First-principles data

cadmium hydroxide in Cm, no. 8, negative charge carriers (e⁻) by r2SCAN with spin–orbit coupling => Seebeck coefficient at 300 K (doping 1e+18 per cm³) -352 μV/K, Seebeck coefficient at 300 K (doping 1e+19 per cm³) -167 μV/K, Seebeck coefficient at 300 K (doping 1e+20 per cm³) -47 μV/K
Sr2Pd6CuSi in C2/m, no. 12 by r2SCAN => interband ε2 (0.5 eV) 37, interband ε2 (0.75 eV) 17, interband ε2 (1 eV) 16, interband ε2 (1.25 eV) 20, interband ε2 (1.5 eV) 19, interband ε2 (2 eV) 20
Ba3CaSb2O9 in C2/c by r2SCAN => strongest Raman line 765 cm-1, strongest Raman line percent of area 27, strongest Raman line efficiency 100 ×10⁻⁹ per cm per sr, total Raman efficiency 380 ×10⁻⁹ per cm per sr, mean electronic permittivity 3.61
indium monofluoride in Pbcm, no. 57 by r2SCAN+rVV10 => bulk over shear modulus 2.23, longitudinal sound speed 2.40 km/s, transverse sound speed 1.27 km/s, mean sound speed 1.42 km/s, Debye temperature 159 K, minimum lattice thermal conductivity 0.39 W/(m K)
AgGaS2(101)/SrS2(112) junction by r2SCAN+rVV10 => work of separation 0.95 J/m², shortest distance across 2.34 Å, interface dipole 1.63 eV
Pt5Cu2Al7 in Cmmm, no. 65 by PET-OMat-S (machine-learned potential) => shear modulus (Hill average) 43.91 GPa, Young's modulus (Hill average) 120.7 GPa, Poisson's ratio (Hill average) 0.374, longitudinal speed of sound in a polycrystal 4.524 km/s, transverse speed of sound in a polycrystal 2.028 km/s, elastic Debye temperature 280.3 K
Sc2Pd8P in Immm, no. 71 by r2SCAN => nearest neighbours (Pd–P) 2.27 Å, nearest neighbours (Sc–Pd) 2.76 Å
calcite-type iron borate by r2SCAN+U => percent change of axes for 1 percent of volume (a) 0.23, percent change of axes for 1 percent of volume (c) 0.54
Cu2GaAlSe2S2 in C2, Mg on Al's site by HSE06 => transition level above valence band (0/-1) 0.10 eV, transition level below conduction band (0/-1) 2.07 eV
Cd4S3Se in P3m1, neutral Cd vacancy (site 3 of 4), 32-atom cell by r2SCAN+D4 => calculated widest gap near the Fermi level 1.497 eV, calculated gap between filled and empty levels 0.000 eV
Ca2InGe2 in P4/mbm, no. 127 by r2SCAN => formation energy -0.62 eV/atom
C16H8N4Se in P2_1, no. 4 by r2SCAN+D4 => volume 10.5 Å³/atom
Ag2PAsO6 in P-1, no. 2 by r2SCAN => mean electron effective mass 0.41 m_e
ZrNi4Sn in F-43m by r2SCAN, from the Fermi surface => mean plasma frequency 2.77 eV
MgRh4Sn2 in R-3m, no. 166 by r2SCAN => permittivity at 633 nm (ε1) -5.1, permittivity at 633 nm (ε2) 16
a-Hf0.64Sr0.22Sc0.14O1.286N0.282 by r2SCAN+rVV10 (remark: a learned potential made the glass) => harmonic heat capacity (100 K) 0.138 J/(g K), harmonic heat capacity (150 K) 0.198 J/(g K), harmonic heat capacity (200 K) 0.245 J/(g K), harmonic heat capacity (250 K) 0.279 J/(g K), harmonic heat capacity (300 K) 0.304 J/(g K), harmonic heat capacity (400 K) 0.335 J/(g K)